Calculated properties

compound	space group	method	remark	result
MnPdSb<sub>2</sub>Ti<sub>2</sub>	R3m, no. 160	DFT (r2SCAN)	-	cell volume V (hexagonal axes, Z = 3) 346.1 Å³; volume per atom 19.23 Å³
Se<sub>6</sub>Sn<sub>2</sub>Zr	P-31m, no. 162	rev-vdW-DF2	-	volume of the unit cell (Z = 1) 236.2 Å³
Ag<sub>2</sub>Th	P6/mmm, no. 191	PET-MAD-S 1.6 (machine-learned potential)	-	conventional cell volume (3 atoms) 69.40 Å³
AlNb<sub>5</sub>	Cmmm, no. 65	vdW-DF-cx	-	volume of the unit cell (Z = 2) 208.3 Å³
Ge<sub>2</sub>WZr	P-6m2, no. 187	DFT (LDA)	-	cell volume 70.87 Å³; number of atoms in the cell 4
Lu<sub>5</sub>O<sub>9</sub>Y	P3m1, no. 156	PET-OMAD-S+D3(BJ) (machine-learned potential)	doubtful: it relaxed to a cell whose proportions differ from the given one's by over 8%	volume of the conventional unit cell 181.9 Å³; number of atoms in the cell 15
In3CuCl4	I-42m	PET-OMat-S (machine-learned potential)	-	unit cell volume 583.3 Å³; number of formula units Z 2; volume per atom 36.46 Å³
BaPdPb3	Fmm2	MACE-MPA-0 (machine-learned potential)	-	cell volume V (20 atoms) 619.6 Å³
Br<sub>6</sub>TeTl<sub>2</sub>	P4/mnc, no. 128	DFT (r2SCAN)	-	conventional cell volume 610.6 Å³; number of formula units Z 2
LaSr	P4/nmm, no. 129	mBEEF	-	unit-cell volume 183.0 Å³; number of atoms in the cell 4; volume per atom 45.75 Å³
NiSc	R-3m, no. 166	DFT (PBEsol)	-	unit cell volume (hexagonal axes) 91.42 Å³; number of formula units Z 3
BeRe<sub>2</sub>O<sub>8</sub> (beryllium perrhenate)	P-3m1, no. 164	optB86b-vdW	-	unit-cell volume 153.9 Å³; number of formula units Z 1